According to r2SCAN, HfNb2Mn3 [P4/mmm] has a ΔH$_f$ of 0.01 eV per atom.
According to LDA, Al$_2$Co [Fm$\bar{3}$m, #225] (remark: without LO-TO splitting) has a highest optical phonon frequency at Γ of 340 cm^-1.
At the r2SCAN with HSE06 band edges level, the Va$_\text{Na}$ defect in TiPt$_3$Na$_4$O$_8$ [C2/m, #12] (Wyckoff position 4f (0.25, 0.25, 0.5), growth conditions most favorable for the defect) (remark: further charges may be stable) shows a charge-state 0 formation energy (E$_F$ at the VB maximum) of 0.94 eV and a charge-state -1 formation energy (E$_F$ at the VB maximum) of 1.49 eV.
At the r2SCAN+rVV10 level, CH6Br3HgP [P1] shows a number of electrons in occupied 5d states per Hg atom of 10, a VBM-referenced center of mass of the occupied Hg 5d partial DOS of -5.46 eV, a number of electrons in occupied 2p states per C atom of 3.6, a number of electrons in occupied 3p states per P atom of 2.9, a number of electrons in occupied 1s states per H atom of 0.7 and a VBM-referenced center of mass of the occupied H 1s partial DOS of -5.64 eV.